Computed values

| compound | space group | theory | result |
|---|---|---|---|
| TbB3O6 | Pbcn | r²SCAN | phonon contribution to the entropy (T = 50 K) 7 J/(mol K); phonon contribution to the entropy (T = 100 K) 30 J/(mol K); phonon contribution to the entropy (T = 200 K) 83 J/(mol K); phonon contribution to the entropy (T = 298 K) 131 J/(mol K); phonon contribution to the entropy (T = 600 K) 252 J/(mol K); phonon contribution to the entropy (T = 1000 K) 363 J/(mol K) |
| CuPd₂Mg₆ | P3̄m1, #164 | r²SCAN | E_hull 51 meV per atom; cohesive energy (E_coh) 2.82 eV per atom; DOS(EF) 0.34 per eV per atom; γ_band 7.29 mJ/(mol K²); density ρ 4.48 g cm⁻³ |
| IrAl₂O₆ | P4₂/mnm, #136 | r²SCAN | phonon contribution to the entropy (T = 50 K) 2.7 J/(mol K); phonon contribution to the entropy (T = 100 K) 17.1 J/(mol K); phonon contribution to the entropy (T = 200 K) 63.9 J/(mol K); phonon contribution to the entropy (T = 298 K) 115.2 J/(mol K); phonon contribution to the entropy (T = 600 K) 240.3 J/(mol K); phonon contribution to the entropy (T = 1000 K) 347.4 J/(mol K) |
| SnLaSb₂ | C222₁, #20 | r2SCAN+rVV10 | E_hull 66 meV per atom; cohesive energy (E_coh) 4.04 eV per atom; DOS(EF) 0.53 per eV per atom; γ_band 5.00 mJ/(mol K²); density ρ 7.00 g cm⁻³; energy of formation including the spin-orbit interaction -0.720 eV per atom |
| WNb | Cmmm, #65 | PBEsol+DMFT | electronic specific-heat coefficient γ 2.894 mJ/(mol K²) |
| CsAlBP2O8(OH) | P21/c | r²SCAN | phonon contribution to the entropy (T = 50 K) 20 J/(mol K); phonon contribution to the entropy (T = 100 K) 58 J/(mol K); phonon contribution to the entropy (T = 200 K) 142 J/(mol K); phonon contribution to the entropy (T = 298 K) 219 J/(mol K); phonon contribution to the entropy (T = 600 K) 405 J/(mol K); phonon contribution to the entropy (T = 1000 K) 572 J/(mol K) |
| NiZrSb | Cmcm, #63 | PBEsol+DMFT | electronic specific-heat coefficient γ 5.382 mJ/(mol K²) |
| HfTaCo2 | Cmcm | r²SCAN | E_hull 30 meV per atom; cohesive energy (E_coh) 6.22 eV per atom; DOS(EF) 0.56 per eV per atom; γ_band 5.28 mJ/(mol K²); density ρ 13.09 g cm⁻³; energy of formation including the spin-orbit interaction -0.288 eV per atom |